Simulation summary

aluminum niobate [#44] / PET-MAD-S 1.6 (machine-learned potential) / volume of the conventional unit cell (Z = 2) 199.2 Å³ / volume per atom 16.60 Å³
PbSn2ZnTe4 [#25] / PET-OMat-S (machine-learned potential) / volume of the conventional unit cell (Z = 1) 259.9 Å³
ordered HfVAs0.5P0.5 [#65] / DFT-r2SCAN / volume of the conventional unit cell 374.4 Å³ / number of atoms in the cell 24
Hf2CAl [#44] / DFT-PBEsol / volume of the conventional unit cell (8 atoms) 121.7 Å³
Cs6K2AuTl11 [R-3c] / DFT-r2SCAN / volume of the conventional unit cell (hexagonal axes, 120 atoms) 5267 Å³
Ca16BiMo15O48 [P1] / r²SCAN+U / volume of the conventional unit cell 975.2 Å³ / number of atoms in the cell 80
Ag2In2TiS4 [#132] / r²SCAN+rVV10 / volume of the conventional unit cell 446.6 Å³ / number of formula units Z 2
K2NaZnF6 [#87] / DFT-r2SCAN (remark: doubtful) / volume of the conventional unit cell 281.1 Å³ / number of formula units Z 2
HgNiC2O6 [#148] / PBE+U / volume of the conventional unit cell (hexagonal axes) 330.0 Å³ / number of formula units Z 3 / volume per atom 11.00 Å³
In2MoO6 [P42/mnm] / DFT-r2SCAN / volume of the conventional unit cell 221.4 Å³ / number of atoms in the cell 18
Pb3CdSe4 [#12] / DFT-PBEsol / volume of the conventional unit cell 429.1 Å³ / number of atoms in the cell 16 / volume per atom 26.82 Å³
RbNaBeCl4 [#11] / r²SCAN+rVV10 / volume of the conventional unit cell 340.8 Å³ / number of formula units Z 2
RuBC [#11] / DFT-r2SCAN / volume of the conventional unit cell 106.8 Å³ / number of atoms in the cell 12
HfTiNbGa [#99] / DFT-HSE06 / volume of the conventional unit cell 72.11 Å³ / number of formula units Z 1
Ti3Ru2Cu [P4/mmm] / DFT-r2SCAN / volume of the conventional unit cell 86.53 Å³ / number of atoms in the cell 6 / volume per atom 14.42 Å³
Ti4GaC2Se [#187] / LDA+U / volume of the conventional unit cell 106.9 Å³ / number of formula units Z 1 / volume per atom 13.36 Å³
GeHf5N8 [#6] / DFT-PBE / volume of the conventional unit cell 218.4 Å³ / number of formula units Z 1
lead [#139] / rVV10 / volume of the conventional unit cell 64.72 Å³ / number of atoms in the cell 2
NiRhSn4 [I4/mcm] / DFT-r2SCAN / volume of the conventional unit cell 469.4 Å³ / number of atoms in the cell 24 / volume per atom 19.56 Å³
NaLuSi2O4(OH)4 [#1] / r²SCAN+rVV10 / volume of the conventional unit cell 146.2 Å³ / number of atoms in the cell 16 / volume per atom 9.140 Å³
Pb2CdS2Se [#156] / PBE+U / volume of the conventional unit cell (Z = 1) 154.3 Å³
TiO2 [Pnma] / DFT-PBE / volume of the conventional unit cell 205.0 Å³ / number of formula units Z 4
Ni4SiGe3 [Pm] / DFT (LDA) / volume of the conventional unit cell 100.4 Å³ / number of atoms in the cell 8 / volume per atom 12.56 Å³
La2AsS [P4/mmm] / PET-OMAD-S (machine-learned potential) / volume of the conventional unit cell 107.4 Å³ / number of atoms in the cell 4